Simulation summary

crystal  space group  observed  method  result
Mg2Sr2As3  C2/m  -  r2SCAN and r2SCAN+rVV10  ε∞ 8.31; ionic contribution to the dielectric constant 6.43; optical refractive index 2.88; linear birefringence 0.170; reflectance in the transparent region below the gap 0.235; high-frequency polarizability α∞ 30.5 Å³ per formula unit
NaBa4CuO10C2  I-42m  -  r2SCAN  ε∞ 3.50; ionic contribution to the dielectric constant 9.00; optical refractive index 1.87; linear birefringence 0.068; reflectance in the transparent region below the gap 0.092; high-frequency polarizability α∞ 28.4 Å³ per formula unit
VMnO4  Imma  -  r2SCAN+U and HSE06  ε∞ 5.66; ionic contribution to the dielectric constant 31.0; optical refractive index 2.38; linear birefringence 0.583; reflectance in the transparent region below the gap 0.167; high-frequency polarizability α∞ 9.20 Å³ per formula unit
CuFe2InSe4  I-42m  -  r2SCAN+U and PBEsol+U  ε∞ 9.65; ionic contribution to the dielectric constant 2.55; optical refractive index 3.11; linear birefringence 0.126; reflectance in the transparent region below the gap 0.263; high-frequency polarizability α∞ 34.3 Å³ per formula unit
MnSr2TeO6  I4/m  -  HSE06  ε∞ 3.84; optical refractive index 1.96; linear birefringence 0.035; reflectance in the transparent region below the gap 0.105; high-frequency polarizability α∞ 15.1 Å³ per formula unit
Ga2Cr4O9  P-3c1  -  r2SCAN+U and HSE06  ε∞ 4.74; ionic contribution to the dielectric constant 6.52; optical refractive index 2.18; linear birefringence 0.007; reflectance in the transparent region below the gap 0.137; high-frequency polarizability α∞ 19.3 Å³ per formula unit
Gd4Sr3O9  R3  -  r2SCAN and HSE06  ε∞ 3.56; ionic contribution to the dielectric constant 14.9; optical refractive index 1.89; linear birefringence 0.017; reflectance in the transparent region below the gap 0.094; high-frequency polarizability α∞ 29.4 Å³ per formula unit
MoInMg2O6  P1  -  HSE06  ε∞ 4.38; optical refractive index 2.09; linear birefringence 0.037; reflectance in the transparent region below the gap 0.125; high-frequency polarizability α∞ 14.1 Å³ per formula unit
VTiO4  C2/m  -  PBEsol+U  ε∞ 6.62; ionic contribution to the dielectric constant 19.7; optical refractive index 2.57; linear birefringence 0.108; reflectance in the transparent region below the gap 0.194; high-frequency polarizability α∞ 10.9 Å³ per formula unit
enargite (Cu3AsS4)  -  refractive index 3.14 (enargite, greatest principal value)  HSE06  ε∞ 8.80; optical refractive index 2.97; linear birefringence 0.060; reflectance in the transparent region below the gap 0.246; high-frequency polarizability α∞ 25.0 Å³ per formula unit
Ag2SrSiS4  I222  -  HSE06  ε∞ 5.42; optical refractive index 2.33; linear birefringence 0.192; reflectance in the transparent region below the gap 0.159; high-frequency polarizability α∞ 25.0 Å³ per formula unit
MnMg2Se3  Imm2  -  HSE06  ε∞ 4.58; optical refractive index 2.14; linear birefringence 0.012; reflectance in the transparent region below the gap 0.132; high-frequency polarizability α∞ 20.0 Å³ per formula unit